[DFT (r2SCAN)] zinc-blende BN: volume of the conventional unit cell = 46.97 Å³, number of formula units Z = 4
[r²SCAN+rVV10] TiPt4 (space group I4/m, no. 87): volume of the conventional unit cell = 150.5 Å³, number of atoms in the cell = 10, volume per atom = 15.05 Å³
[HSE06+D3] NaHSe (space group P4/nmm, no. 129): volume of the conventional unit cell (6 atoms) = 130.3 Å³
[DFT (PBEsol)] UCo5Si3 (space group P4/mmm, no. 123): volume of the conventional unit cell = 110.1 Å³, number of atoms in the cell = 9
[DFT (r2SCAN)] BaSc2Se4 (space group Cmcm): volume of the conventional unit cell = 727.7 Å³, number of atoms in the cell = 28
[PBE+D3] InAl2Sb3 (space group P3m1): volume of the conventional unit cell (6 atoms) = 190.7 Å³
[hybrid DFT (HSE06)] Mg2TiCd (space group P4/mmm, no. 123) (remark: not the ground state): volume of the conventional unit cell = 81.63 Å³, number of atoms in the cell = 4
[PBE+D3(BJ)] Janus SnSSe (space group P3m1, no. 156): volume of the conventional unit cell (Z = 1) = 72.14 Å³, volume per atom = 24.05 Å³
[optPBE-vdW] Cu8In3Sn (space group R3m, no. 160): volume of the conventional unit cell (hexagonal axes) = 568.6 Å³, number of formula units Z = 3
[DFT (PBEsol)] LaRu2In2B (space group P4/mmm, no. 123): volume of the conventional unit cell = 109.6 Å³, number of formula units Z = 1
[DFT (r2SCAN)] CuCdVO4 (space group Cmcm, no. 63): volume of the conventional unit cell = 349.4 Å³, number of atoms in the cell = 28
[DFT (PBEsol)] In4GaPAs4 (space group R3m, no. 160): volume of the conventional unit cell (hexagonal axes) = 796.4 Å³, number of formula units Z = 3
[PET-OMat-S (machine-learned potential)] cubic Laves phase CaNi2: volume of the conventional unit cell (24 atoms) = 368.8 Å³
[DFT (r2SCAN)] ordered In0.25Al0.75P0.25As0.75 (space group P3m1, no. 156): volume of the conventional unit cell = 188.5 Å³, number of atoms in the cell = 8
[hybrid DFT (HSE06)] Ir2WO6 (space group P42/mnm): volume of the conventional unit cell (Z = 2) = 195.5 Å³, volume per atom = 10.86 Å³
[DFT (PBEsol)] W3Ge5As (space group C2, no. 5): volume of the conventional unit cell = 272.0 Å³, number of formula units Z = 2, volume per atom = 15.11 Å³